Calculated properties

Formula	Symmetry	Case	Theory	Remark	E$_{ZPL}$ (electron capture, initial charge +2) [eV]	avg. phonon energy (e⁻ capture at q = +2) [meV]
Sr$_4$Se$_3$S	No. 166	S-site vacancy	r²SCAN+rVV10 with HSE06 band edges	further charges may be stable	1.85	19